- tetragonal Ag4In3 (space group I4/mmm, tetragonal): MACE-MPA-0 (machine-learned potential) elastic constant C11 58.93 GPa, elastic constant C12 62.51 GPa, elastic constant C13 55.71 GPa, elastic constant C33 99.13 GPa, elastic constant C44 23.43 GPa
- Au3Sn5Sb (space group P2/m): DFT-r2SCAN states at Fermi level with spin-orbit coupling 0.31 per eV per atom
- Nb5W (space group C2/m): DFT-HSE06 lowest optical phonon at the zone centre (negative if imaginary) 107.1 cm⁻¹
- monoclinic ordered Hf0.25Zr0.75Se3 (space group Cm, monoclinic), +3% [010] uniaxial strain, lateral dimensions fixed: HSE06+D3 theoretical smallest direct gap 1.619 eV, energy relative to the unstrained cell 8.216 meV/atom, uniaxial stress, positive in tension 3.587 GPa
- orthorhombic IrAsS (space group Pmn21, orthorhombic): DFT-r2SCAN electrons per atom (filled shells, S 3p) 4.4, band centre from the valence band top (filled shells, S 3p) -4.75 eV
- orthorhombic Rb2Zn(N3)4 (space group Pca21, orthorhombic): DFT-r2SCAN gap slope with pressure 4.6 meV/GPa, theoretical gap slope with log volume -0.07 eV, theoretical least direct gap slope with log volume 0.13 eV, hydrostatic bulk modulus 15.2 GPa
- tetragonal YAuGa3 (space group I4mm, tetragonal): DFT-r2SCAN formation energy -0.6 eV per atom
- Ba2CrN3 (space group P-1): DFT-r2SCAN electron Frohlich coupling 1.90, electron polaron binding 74 meV, electron polaron mass 1.4 m_e, mean longitudinal polar phonon 38 meV
- rhombohedral KAg2SbCl6 (space group R-3, rhombohedral): PET-MAD-S 1.6 (machine-learned potential) shear modulus (Hill average) 5.67 GPa, Young's modulus (Hill average) 15.08 GPa, elastic constant C11 28.34 GPa, elastic constant C12 13.77 GPa, elastic constant C13 9.50 GPa, elastic constant C33 17.19 GPa
- trigonal YMgCu2Ga2 (space group P-3m1, trigonal): DFT-r2SCAN field gradient Vzz (Y) -2.76 ×10²¹ V/m², field gradient's asymmetry (Y) 0.00, field gradient Vzz (Mg) 0.01 ×10²¹ V/m², field gradient Vzz (Cu) 1.80 ×10²¹ V/m², field gradient's asymmetry (Cu) 0.00, quadrupole coupling size (Cu) 9.57 MHz
- cubic ZrFe4Ni (space group F-43m, cubic): DFT-r2SCAN magnetisation 1.40 T, spin polarisation at Fermi level -78 %
- tetragonal TbNi2Sb2 (space group P4/nmm, tetragonal): DFT-r2SCAN interband ε2 (0.5 eV) 55, interband ε2 (0.75 eV) 48, interband ε2 (1 eV) 27, interband ε2 (1.25 eV) 20, interband ε2 (1.5 eV) 18, interband ε2 (2 eV) 18